{"compound": "beta-molybdenum diboride", "system": "S_B defect (site 2 of 2), 1 in 16", "method": "OFR2", "remark": "doubtful: it includes the strain energy of another functional's geometry", "substitution energy E_sub [eV]": 5.85}
{"compound": "GaLa3O6", "space_group": "Cmc21", "system": "H_O defect (site 1 of 4), 1 in 24", "method": "MACE-MPA-0 (machine-learned potential)", "substitution energy E_sub [eV]": 4.20}
{"compound": "Ga4N3P", "space_group": "Pm", "system": "As_N defect (site 3 of 3), 1 in 12", "method": "LDA", "remark": "doubtful: it includes the strain energy of another functional's geometry", "substitution energy E_sub [eV]": 1.92}
{"compound": "fcc Ir", "space_group": "Fm-3m", "system": "Mo substituting for Ir, 1 in 27", "method": "r²SCAN", "substitution energy E_sub [eV]": -1.59}
{"compound": "Hg3BeTe4", "space_group": "I-42m", "system": "Au_Hg defect (site 2 of 2), 1 in 12", "method": "r2SCAN+D4", "remark": "doubtful: it includes the strain energy of another functional's geometry", "substitution energy E_sub [eV]": 0.68}
{"compound": "HgZnSTe", "space_group": "P63mc", "system": "I substituting for Te, 1 in 8", "method": "HSE06", "remark": "doubtful: it includes the strain energy of another functional's geometry", "substitution energy E_sub [eV]": 0.53}
{"compound": "stannite copper manganese tin selenide", "system": "Sb_Sn defect, 1 in 4", "method": "PBEsol", "substitution energy E_sub [eV]": 0.86}
{"compound": "Ir3Ba2O9", "space_group": "I23", "system": "Ru_Ir defect, 1 in 6", "method": "vdW-DF", "remark": "doubtful: it includes the strain energy of another functional's geometry", "substitution energy E_sub [eV]": -0.70}
{"compound": "CrMo3Ta2C6", "space_group": "P3m1", "system": "Si_C defect (site 1 of 6), 1 in 24", "method": "MACE-MPA-0 (machine-learned potential)", "substitution energy E_sub [eV]": 2.12}
{"compound": "Ti8C3N2", "space_group": "C2/m", "system": "Nb substituting for Ti (next to 3 C and 1 N), 1 in 16", "method": "PBEsol", "substitution energy E_sub [eV]": 0.42}
{"compound": "Sr3MgIn", "space_group": "C2/c", "system": "Si substituting for In, 1 in 6", "method": "PBEsol", "substitution energy E_sub [eV]": 0.37}
{"compound": "Y6As2PS3", "space_group": "P-1", "system": "Br_S defect (site 2 of 2), 1 in 9", "method": "LDA", "remark": "doubtful: it includes the strain energy of another functional's geometry", "substitution energy E_sub [eV]": 1.75}